{"compound": "monoclinic Ba2Ga3Pd2", "space_group": "C2/m", "method": "DFT (r2SCAN)", "volume of the unit cell (Z = 2) [Å³]": 334.6}
{"compound": "BiAlO3", "space_group": "I4/mcm", "method": "DFT (r2SCAN)", "volume of the conventional unit cell [Å³]": 214.0, "number of atoms in the cell": 20, "volume per atom [Å³]": 10.70}
{"compound": "NiAs-type ScTe", "space_group": "P63/mmc", "method": "PET-MAD-S 1.6 (machine-learned potential)", "unit-cell volume [Å³]": 103.1, "number of formula units Z": 2, "volume per atom [Å³]": 25.76}
{"compound": "hexagonal BeNaSb", "space_group": "P63/mmc", "method": "hybrid DFT (HSE06)", "unit cell volume (Z = 2) [Å³]": 138.4}
{"compound": "rhombohedral SeSn2Te", "space_group": "R-3m", "method": "SevenNet-0 (machine-learned potential)", "unit cell volume (hexagonal axes) [Å³]": 362.4, "number of formula units Z": 3}
{"compound": "PbCrO4", "space_group": "Cmmm", "method": "DFT (PBEsol)", "unit cell volume (Z = 2) [Å³]": 140.3}
{"compound": "T′-CuO4Pr2", "space_group": "I4/mmm", "method": "DFT (r2SCAN)", "unit cell volume (Z = 2) [Å³]": 195.7}
{"compound": "SiO2", "space_group": "P-3m1", "method": "rVV10", "cell volume V (Z = 1) [Å³]": 29.07}
{"compound": "monoclinic Ag2O2Pb", "space_group": "C2/c", "method": "r2SCAN+rVV10", "unit cell volume [Å³]": 341.2, "number of atoms in the cell": 20}
{"compound": "tetragonal Cu3InSn4Sr2", "space_group": "P-4m2", "method": "DFT (r2SCAN)", "unit-cell volume [Å³]": 235.5, "number of formula units Z": 1}
{"compound": "orthorhombic MnTaV6", "space_group": "Cmmm", "method": "DFT (r2SCAN)", "unit cell volume [Å³]": 216.1, "number of atoms in the cell": 16, "volume per atom [Å³]": 13.51}
{"compound": "rhombohedral C2OSZr4", "space_group": "R-3m", "method": "DFT (PBEsol)", "cell volume V (hexagonal axes) [Å³]": 328.6, "number of formula units Z": 3}